First-principles data

Formula	Space group	Functional	Result
Sr<sub>6</sub>Mn<sub>5</sub>Re<sub>6</sub>O<sub>32</sub> (strontium manganese rhenium oxide)	R-3, rhombohedral	r²SCAN+U	density 5.82 g/cm³; formation energy with respect to competing phases 41 meV atom⁻¹
sodium nickel fluoride (NaNiF<sub>3</sub>)	Pm-3m, cubic	r²SCAN+rVV10	density 3.85 g/cm³; formation energy with respect to competing phases 72 meV atom⁻¹; atomisation energy per atom 4.27 eV per atom